Calculated properties

Compound & Symmetry & Case & Method & Remark & Result & measured \\
\hline
monoclinic Ni4AuN (nickel gold nitride) & #15 & - & r2SCAN & - & absorption of a small sphere in water (400 to 700 nm) 17 μm²/μm³; absorption of a small sphere in water (700 to 1350 nm) 5.2 μm²/μm³ & - \\
MgI2 (01-11) [P-3m1]/Sc2Se3 (001) [Fddd] interface & - & - & r2SCAN+rVV10 with HSE06 band edges & - & valence offset (film less substrate) -1.57 eV; conduction offset (film less substrate) 1.32 eV & - \\
(110) cubic Ni-Cu-Zn-Al compound NiCuZnAl surface & #216 & 8.2 Å film & vdW-DF3-opt1 & doubtful: it includes the strain energy of another functional's geometry & surface energy 1.6 J/m2 & - \\
tetragonal MgMnSe2 (magnesium manganese selenide) & #115 & - & r2SCAN+rVV10 shifted to the HSE06 gap & - & refractive index at long wavelengths 2.23; electronic permittivity 4.98; refractive index at 589 nm 2.35; birefringence at long wavelengths 0.033; birefringence at 589 nm 0.048; Abbe number 14 & - \\
tetragonal ErFe2Si2 (erbium iron silicide) & #139 & - & r2SCAN & metallic, and in good metals electrons carry most of the heat & bulk over shear modulus 1.87; longitudinal sound speed 5.62 km/s; transverse sound speed 3.14 km/s; mean sound speed 3.50 km/s; Debye temperature 420 K; minimum lattice thermal conductivity 1.1 W/(m K) & - \\
orthorhombic AlAsGe2 & #25 & - & r2SCAN & - & formation energy -0.3 eV/atom & - \\
ScZr2Ge6 & P6/mmm & - & HISS & - & density of states within about 0.2 eV of the Fermi level 0.442 states/eV per atom & - \\
monoclinic Cr2TiSe6 (chromium titanium selenide) & #12 & - & r2SCAN + spin-orbit coupling & - & orbital moments (spins along b, Ti) 0.004 μB & - \\
monoclinic BaTa2O6 (barium tantalum oxide) & #12 & - & r2SCAN & - & calculated least direct gap 4.63 eV; calculated band gap with spin-orbit coupling 4.49 eV & BaTa2O6 (orthorhombic): band gap = 4.1 eV; BaTa2O6 (tetragonal, P4/mbm): band gap = 3.8 eV \\
monoclinic GePtS3 & #12 & electron carriers & r2SCAN + spin-orbit coupling & - & highest power factor over relaxation time (300 K) 10 ×10¹⁰ W/(m K² s) & - \\
tetragonal Zr-Ru-Rh compound Zr4RuRh3 & #139 & - & r2SCAN & - & plasma frequency 5.23 eV; rms Fermi velocity 4.84 ×10⁵ m/s; resistivity times mean free path 9.25 ×10⁻¹⁶ Ω m²; lowest plasma frequency 5.07 eV; highest plasma frequency 5.53 eV; resistivity times mean free path along best axis 8.95 ×10⁻¹⁶ Ω m² & - \\
rhombohedral As2GeS4 & #166 & - & HSE06 & - & calculated band gap 1.1 eV & - \\
monoclinic IrNa4O6Sb & #5 & - & r2SCAN & - & electron mass (at 4° from the normal to the ab plane) 0.46 m_e; electron mass (across that direction) 0.53 m_e & - \\
triclinic AgBi3O10P2 & #1 & electron carriers & HSE06 + spin-orbit coupling & - & Seebeck coefficient at 300 K (doping 1e+18 per cm³) -607 μV/K; Seebeck coefficient at 300 K (doping 1e+19 per cm³) -410 μV/K; Seebeck coefficient at 300 K (doping 1e+20 per cm³) -219 μV/K; Seebeck coefficient at 300 K (doping 1e+21 per cm³) -65 μV/K & - \\
hexagonal Cr2FeN (chromium iron nitride) & #194 & - & PBEsol & - & bulk modulus 301 GPa & - \\
P63/mmc Ti2AlC(0001) on P-3m1 La2O2S(0001) & - & - & r2SCAN+rVV10 with HSE06 band edges & this method failed a lab check: a barrier's change between two metals on one substrate & electron barrier 0.505 eV; hole barrier 3.58 eV & - \\
monoclinic Ca-Ag-Zn compound Ca8AgZn2 & #12 & - & r2SCAN & - & shear modulus 11.2 GPa; Young's modulus 29.1 GPa; Poisson ratio 0.30; density 2.63 g/cm³; hydrostatic bulk modulus 23.9 GPa; universal anisotropy index 0.53 & - \\
C14H10N2O4PtS4 & P-1 & - & r2SCAN+rVV10 & - & electrons per atom (filled shells, N 2p) 3.0; band centre from the valence band top (filled shells, N 2p) -7.23 eV; electrons per atom (filled shells, H 1s) 0.6; band centre from the valence band top (filled shells, H 1s) -7.30 eV; electrons per atom (filled shells, Pt 5d) 8.7; band centre from the valence band top (filled shells, Pt 5d) -2.22 eV & - \\
tetragonal Rh2TaGe (rhodium tantalum germanide) & #139 & - & r2SCAN & - & states at the Fermi level 0.52 per eV per atom & - \\
tetragonal Al-Mn-Cu compound Al4MnCu & #123 & on the lattice of Ti4MnCu & r2SCAN & - & calculated band gap 0.0 eV & - \\
(10-10) hexagonal AsBZr2 surface & #194 & - & r2SCAN & - & surface energy 1.6 J/m2 & - \\
monoclinic AlCaLaN4Si & #4 & - & PBEsol, at the ground state's structure & - & estimated depth of Ce³⁺'s 5d level below the conduction band 0.40 eV & - \\
tetragonal LiCaWF8 (lithium calcium tungsten fluoride) & #82 & - & r2SCAN+U & - & magnetisation 0.088 T & - \\
trigonal BaBi2O6 (barium bismuth oxide) & #162 & - & r2SCAN+rVV10 & - & elongation of the equilibrium shape 1; flatness of the equilibrium shape 1.23; mean surface energy of the equilibrium shape 0.86 J/m²; formation energy of a 5 nm particle -1.430 eV per atom; sphericity of the equilibrium shape 0.94 & - \\